First-principles data

We ran r²SCAN on LaAcMgO4 [Cmcm] and found that its hole mass (along b) is 0.71 m_e, its hole mass (along c) is 4.4 m_e and its hole mass (along a) is 6.0 m_e.
When Tl2Pu2TiS6 [C2/m] is calculated with r2SCAN+rVV10, the hole mass (along a) is 0.32 m_e, the hole mass (along b) is 1.3 m_e and the hole mass (normal to the ab plane) is 34 m_e.